DFT results

r²SCAN gives Gd₂Co₃Zn₁₄ (space group R3̄m, No. 166) a modulus of elasticity in shear of 55.8 GPa, a Young's modulus (Y) of 141 GPa, a Poisson's ratio ν of 0.27, a calculated density of 8.21 g cm⁻³, a bulk modulus B of 101 GPa and a universal anisotropy of 0.14. r²SCAN gives TiCrMnC (space group P4/nmm) a formation energy per atom of -0.45 eV atom⁻¹. HSE06 + spin-orbit coupling gives positive charge carriers (holes) in strontium orthovanadate (space group R3̄m, No. 166) a thermoelectric power (TEP) at 600 K with doping of 1e+18 per cubic centimetre of 815 μV K⁻¹, a thermoelectric power (TEP) at 600 K with doping of 1e+19 per cubic centimetre of 617 μV K⁻¹, a thermoelectric power (TEP) at 600 K with doping of 1e+20 per cubic centimetre of 419 μV K⁻¹ and a thermoelectric power (TEP) at 600 K with doping of 1e+21 per cubic centimetre of 222 μV K⁻¹. HSE06+D3 gives GaAlSe2 (space group P-6m2) (-2% biaxial strain in the (0001) plane) a calculated minimum vertical band gap of 2.917 eV, a 50th-percentile optical transition energy of 6.165 eV, a strain-induced change in total energy of 7.862 meV atom⁻¹ and a half-trace of the in-plane stress tensor (compression negative) of -2.551 GPa. r²SCAN predicts that Mg2Pd6Pt (space group P42/mnm) has a modulus of elasticity in shear of 54.5 GPa, a Young's modulus (Y) of 146 GPa, a Poisson's ratio ν of 0.34, a calculated density of 10.7 g cm⁻³, a bulk modulus B of 156 GPa and a universal anisotropy of 1.4. r²SCAN+rVV10 with HSE06 band edges gives the cubic Lu₂Ti₂O₇(110)/cubic HfO₂(110) interface a valence band offset (Lu₂Ti₂O₇ relative to HfO₂) of -0.78 eV and a conduction band offset (Lu₂Ti₂O₇ relative to HfO₂) of -1.94 eV. r²SCAN predicts that lanthanum monogermanide (space group Cmcm, No. 63) has an electric field gradient Vzz at La of -3.38 ×10²¹ V/m², an EFG asymmetry parameter η at the La site of 0.93, a La quadrupolar coupling constant CQ (absolute value) of 16.8 MHz, a highest zero-field quadrupole resonance frequency of the La nuclei of 3.27 MHz, an electric field gradient Vzz at Ge of -10.9 ×10²¹ V/m² and an EFG asymmetry parameter η at the Ge site of 0.47. HSE06 predicts that Bi₂MnPdO₆ (space group R3, No. 146) has a maximum magnitude of the atomic-sphere moment μ(Mn) of 3.93 Bohr magnetons. MS2 gives rutile VO2 (space group P42/mnm) a D(E) averaged from about 0.2 eV below to about 0.2 eV above EF of 0.361 states/eV per atom, a near-EF spin polarization of 100 % and a maximum spin magnetic moment on a single atom of 1.099 Bohr magnetons. r²SCAN predicts that BaLaZn₂Ge₂(0001) (space group P3̄m1, No. 164) (a half-occupied layer of Ba termination above ZnGe) has a displacement of surface barium atoms away from the middle of the slab of -0.33 angstrom. r²SCAN predicts that PdAu6 (space group R-3m) has a real relative permittivity (n² − k²) at 633 nm of -11 and an optical dielectric constant (imaginary part, 633 nm) of 11. HSE06 gives Pd3Au2Ga2 (space group C2/m) (-2% uniaxial strain along [001]) (remark: doubtful: the cells may differ in a second way, such as a distortion that only some of them made, so their differences needn't come from the stated change) a V/N of 16.0 Å³/atom.